Within r2SCAN, Be5Co6Ge (Cmmm) is found to have a unit cell volume of 216.7 Å³ and a number of formula units Z of 2.
Within PBEsol, IrSn4 (P4/nbm) is found to have a unit cell volume (Z = 2) of 225.7 Å³.
C5Sc2Ta3 (R-3m) was studied in PBE, where its unit cell volume (hexagonal axes) equals 348.9 Å³ and its number of atoms in the cell equals 30.
Within PBEsol, Cu3Ge (P63/mmc) is found to have a unit cell volume (Z = 2) of 97.84 Å³.
Bi3Ru (Pnma) was studied in r2SCAN+rVV10, where its unit cell volume equals 437.0 Å³ and its number of formula units Z equals 4.
Within PBEsol, MgPbSe2 (P4/mmm) is found to have a unit cell volume (Z = 2) of 180.4 Å³.
RbZnBi (P63/mmc) was studied in MS2, where its unit cell volume (6 atoms) equals 212.3 Å³.
C3FLa2NaO9 (P-6m2) was studied in r2SCAN, where its unit cell volume (16 atoms) equals 194.9 Å³ and its volume per atom equals 12.18 Å³.